At the PBE+D3(BJ) level, a 2D slab of Pt2PBr (No. 160) (1-layer slab) shows a cleavage energy of 0.5 J m⁻².
At the PBE+D3(BJ) level, a 2D slab of ZrSnSe4 (No. 10) (2-layer-thick film) shows a cleavage energy of 0.4 J m⁻².
According to PBE+D3(BJ), a 2D slab of InS (No. 160) (4-layer-thick film) has a cleavage energy of 0.3 J m⁻².
At the PBE+D3(BJ) level, a 2D slab of TaIrTe4 (No. 31) (1-layer slab) shows a cleavage energy of 0.6 J m⁻².
At the DFT-LDA level, a 2D slab of β-GaSe (3-layer-thick film) shows a cleavage energy of 0.2 J m⁻².
At the SevenNet-l3i5+D3(BJ) (machine-learned potential) level, a sheet of GaTeCl (Pnnm) (1 layer) shows a cleavage energy of 0.2 J m⁻².
At the optB88-vdW level, a 2D slab of W2ReS6 (No. 8) (2-layer-thick film) shows a cleavage energy of 0.5 J m⁻².
At the PBE+D3(BJ) level, a 2D slab of SnPtSe4 (No. 12) (2-layer-thick film) shows a cleavage energy of 0.4 J m⁻².
At the r2SCAN+rVV10 level, a 2D slab of graphite (C) (No. 194) (1-layer slab) shows a cleavage energy of 0.4 J m⁻².
According to PET-OMat-S+D3(BJ) (machine-learned potential), a 2D slab of MoSTe (No. 160) (5-layer-thick film) has a cleavage energy of 0.7 J m⁻².
At the DFT-LDA level, a 2D slab of SnCuO2 (No. 99) (2-layer-thick film) shows a cleavage energy of 0.4 J m⁻².
At the PBE+D3(BJ) level, a sheet of WSSe (R3m) (5 layers) shows a cleavage energy of 0.7 J m⁻².
According to MS2, a sheet of WS2 (P63/mmc) (3 layers) (remark: doubtful: it includes the strain energy of another functional's geometry) has a cleavage energy of -0.1 J m⁻².
According to rev-vdW-DF2, a sheet of BN (P-6m2) (2 layers) has a cleavage energy of 0.4 J m⁻².
According to DFT-LDA, a sheet of RuOCl2 (Immm) (3 layers) (remark: doubtful) has a cleavage energy of 0.1 J m⁻².
According to PET-OMat-S+D3(BJ) (machine-learned potential), a 2D slab of InSbSeTe2 (No. 160) (3-layer-thick film) has a cleavage energy of 0.5 J m⁻².
According to PBE+D3(BJ), a 2D slab of 2H-SnS2 (No. 164) (3-layer-thick film) has a cleavage energy of 0.3 J m⁻².
According to PBE+D3(BJ), a sheet of Sb2SSeTe (R3m) (2 layers) has a cleavage energy of 0.4 J m⁻².
At the PBE+D3(BJ) level, a sheet of PbSnO2 (P4/nmm) (4 layers) shows a cleavage energy of 0.4 J m⁻².
At the PBE+D3(BJ) level, a 2D slab of bulk Janus 3R-MoSSe (4-layer-thick film) shows a cleavage energy of 0.6 J m⁻².
At the PBE+D3(BJ) level, a 2D slab of Bi2Sb2As3Br3 (No. 8) (1-layer slab) shows a cleavage energy of 0.2 J m⁻².
According to vdW-DF-cx, a 2D slab of ZrMo2O8 (No. 164) (2-layer-thick film) has a cleavage energy of 0.5 J m⁻².
According to rev-vdW-DF2, a 2D slab of rhombohedral Bi2Se3 (3-layer-thick film) has a cleavage energy of 0.3 J m⁻².
At the PET-OMat-S+D3(BJ) (machine-learned potential) level, a 2D slab of In4Ga2TeSe5 (No. 8) (1-layer slab) shows a cleavage energy of 0.3 J m⁻².